Q: What does r²SCAN+D3(BJ) give for PtHf₂S₆ (R-3, no. 148) (fixed Hf₂PtSe₆ cell)?
A: The elastic stiffness constant C33 is 4.99 GPa, the elastic stiffness constant C44 is 4.24 GPa and the Voigt-Reuss-Hill Poisson ratio ν_VRH is 0.156.

Q: What does rev-vdW-DF2 give for AuPdBa₂P₂ (P-6m2, no. 187) (under an applied pressure of 2 GPa)?
A: The volume per atom is 24.7 Å3/atom.

In experiments on LaCoO3 (perovskite, pseudocubic), the saturation moment per atom is 0.7 μB (10 K, per Co, at 25 kOe in plane; epitaxial film, tensile-strained on SrTiO3/Si(100), SQUID magnetometry).
Q: What does r²SCAN give for LaCoO₃ (lanthanum cobalt oxide) (Imma, no. 74) (fixed LaAlO₃ cell)?
A: The total magnetic moment per atom is 0.28 μ_B/atom.

Task: estimate the r²SCAN + SOC result for VNbCrO₆ (P4₂nm, no. 102).
Answer: spin-only saturation magnetization μ₀M_s 0.49 T

Task: estimate the r²SCAN+rVV10 result for In₂IrBa(112) (Cmcm, no. 63).
Answer: specific surface energy 0.94 J/m^2

Task: estimate the r²SCAN result for In₃Mg₈ (C2/m, no. 12).
Answer: modulus of rigidity 21.1 GPa, tensile modulus 54.6 GPa, Poisson's ratio (μ) 0.30, mass density 3.63 g/cm3, bulk modulus under hydrostatic loading 44.5 GPa and universal anisotropy index A^U 0.06

Q: What does r²SCAN give for InAu₆Ca (Amm2, no. 38)?
A: The imaginary part of the dielectric constant due to interband transitions at 3 eV is 5.7 and the imaginary part of the dielectric constant due to interband transitions at 5 eV is 5.0.

Q: What does HSE06 give for a Hf-on-Al substitution in a-Al₀.₅N₀.₅ (remark: this method failed its lab check in oxides; a learned potential made the glass; the carrier often lies away from the defect)?
A: The site-to-site spread (1σ) of the (+1/-1) transition level above the valence band maximum is 0.14 eV.